* ScCoSi [Pnma]: r2SCAN+rVV10 volume of the conventional unit cell 172.7 Å³, number of atoms in the cell 12